Simulation summary

According to HSE06, Sr<sub>3</sub>Al<sub>2</sub>HfO<sub>9</sub> in P-3m1, no. 164 has a theoretical bandgap E<sub>g</sub> for a single spin orientation of 7.09 eV.

At the HSE06 level, NaCu<sub>3</sub>MnS<sub>4</sub> in P-43m, no. 215 shows a theoretical bandgap E<sub>g</sub> for a single spin orientation of 3.25 eV.